DFT results

compound  space group  system  method  remark  result
GaYTe3  No. 40  -  r²SCAN with spin–orbit coupling  The undoped crystal's own electrons and holes change the coefficient by 10 μV/K or more up to 10¹⁸ per cm³ at 600 K and up to 10¹⁹ at 900 K, and the second set's often at heavier doping and lower temperature too. Those values hang on the gap, and on giving electrons and holes the same relaxation time. r2SCAN usually makes a gap too narrow. HSE06 gives these bands a gap of 0.84 eV  undoped conductivity over relaxation time (a, 300 K) 0.00012 ×10¹⁸ per Ω m s; undoped conductivity over relaxation time (a, 600 K) 0.045 ×10¹⁸ per Ω m s; undoped conductivity over relaxation time (a, 900 K) 0.40 ×10¹⁸ per Ω m s; undoped conductivity over relaxation time (b, 300 K) 2.7e-05 ×10¹⁸ per Ω m s; undoped conductivity over relaxation time (b, 600 K) 0.0085 ×10¹⁸ per Ω m s; undoped conductivity over relaxation time (b, 900 K) 0.066 ×10¹⁸ per Ω m s
CsF  P63/mmc  Ba on Cs's site  a hydrogen-like model (on r²SCAN's band mass)  a hydrogen-like estimate  defect's donor level by HSE06, below the conduction-band bottom 0.10 eV; defect's deepest level by HSE06, from the nearer band edge 0.10 eV
Bi2Zr3Te  No. 63  -  r2SCAN meta-GGA  -  states at the Fermi level 0.16 per eV per atom
Al3Zn13  No. 38  -  r2SCAN meta-GGA  -  mean Bader basin volume (Zn) 15.1 Å³; mean Bader basin volume (Al) 13.4 Å³
RuCrNb2N2  No. 99  -  BEEF-vdW  -  density of states within about 0.2 eV of the Fermi level 0.743 states/eV per atom
Ir6Ti2B  No. 123  -  r2SCAN meta-GGA  -  states at the Fermi level per eV per atom of its element (Ti 3d) 0.18; states at the Fermi level per eV per atom of its element (Ir 5d) 0.42; states at the Fermi level per eV per atom of its element (B 2p) 0.028
AlPt9Y2  No. 65  -  r2SCAN meta-GGA  -  reflectance (450 nm) 56 %; reflectance (550 nm) 62 %; reflectance (633 nm) 63 %; reflectance (650 nm) 63 %
YbI3O9  No. 14  -  r2SCAN meta-GGA  -  nearest neighbours (I–O) 1.79 Å; nearest neighbours (Yb–O) 2.21 Å
LiMg3Hg  Cmcm  -  r2SCAN meta-GGA  -  volume 19.6 Å³ per atom
In3Al2AsSb4  I-4m2  (100) surface, 6.7 Å film  HSE06 hybrid DFT  -  calculated band gap 0.42 eV
SrP2TeO8  No. 14  -  HSE06 hybrid DFT  -  calculated least direct gap 5.81 eV; calculated band gap with spin-orbit coupling 5.68 eV; calculated least direct gap with spin-orbit coupling 5.68 eV
silver indium telluride  No. 122  indium-on-tellurium antisite defect (In_Te), Δμ at the growth limit of lowest defect ΔHf  r²SCAN+rVV10 with HSE06 band edges  -  formation energy with Fermi level in mid gap 2.00 eV
PtY2Si  No. 11  -  r2SCAN meta-GGA  -  states at Fermi level with spin-orbit coupling 0.27 per eV per atom; cohesive energy with spin-orbit coupling 5.61 eV/atom
A15 W(100)/tetragonal YSi2(001)  -  -  r²SCAN+rVV10  -  work of separation 4.09 J/m²; shortest distance across 2.38 Å; contact potential 0.648 eV
GaSeS  No. 1  -  r²SCAN+rVV10  -  elastic constant (C11) 98.6 GPa; elastic constant (C12) 7.5 GPa; elastic constant (C13) 18.8 GPa; elastic constant (C22) 57.1 GPa; elastic constant (C23) 17.7 GPa; elastic constant (C33) 64.3 GPa
Al5Ag  No. 164  -  r²SCAN+SOC  -  density of states within about 0.2 eV of the Fermi level 0.370 states/eV per atom
Ag4Au8Ga  Pmm2  -  r2SCAN meta-GGA  -  field gradient Vzz (Ga) -10.7 ×10²¹ V/m²; field gradient's asymmetry (Ga) 0.00; quadrupole coupling size (Ga) 44.4 MHz; highest NQR line (Ga) 22.2 MHz
rock-salt HfC  Fm-3m  Pd substituting for Hf, 12.5% Pd  PBEsol+DMFT  -  largest lasting moment of a d shell in the paramagnet 0.018 μB; largest instantaneous moment of a d shell 1.007 μB
TiNiSi-type CoMnGe  -  -  DFT (PBEsol)  -  plasma energy (carriers by spin, majority) 2.3 eV; states at Fermi level (carriers by spin, majority) 0.18 per eV per atom; electron phonon coupling lambda (carriers by spin, majority) 0.16; transport electron phonon coupling (carriers by spin, majority) 0.17; plasma energy (carriers by spin, minority) 1.4 eV; states at Fermi level (carriers by spin, minority) 0.36 per eV per atom
Cd4Te2SeS  No. 121  -  r2SCAN meta-GGA  -  bulk modulus 47 GPa
Y2Fe  C2/m  -  r2SCAN meta-GGA  -  resistivity times mean free path along worst axis 52.0 ×10⁻¹⁶ Ω m²
Pt4Y3Ca  No. 139  -  r2SCAN meta-GGA  -  nearest neighbours (Y–Pt) 2.96 Å; nearest neighbours (Ca–Pt) 3.04 Å
BiAc2Na3S6  No. 12  -  r²SCAN+rVV10  -  volume 25.8 Å³ per atom
Zr3Ni3Sb4  I-43d  -  HSE06 with spin–orbit coupling  -  undoped Seebeck coefficient with scattering by density of states (300 K) -881 μV/K; undoped Seebeck coefficient with scattering by density of states (600 K) -464 μV/K; undoped Seebeck coefficient with scattering by density of states (900 K) -313 μV/K